Zr<sub>3</sub>TaGa<sub>2</sub> (space group Fmm2, orthorhombic) by DFT-r2SCAN → shear modulus G 80.5 GPa, elastic modulus (E) 201 GPa, Poisson's coefficient ν 0.25, calculated density 8.53 g/cc, modulus of hydrostatic compression 131 GPa, elastic anisotropy index Aᵁ 0.19
WMo (space group P4/nmm) by DFT-r2SCAN → shear modulus G 143 GPa, elastic modulus (E) 370 GPa, Poisson's coefficient ν 0.29, calculated density 14.7 g/cc, modulus of hydrostatic compression 297 GPa, elastic anisotropy index Aᵁ 0.09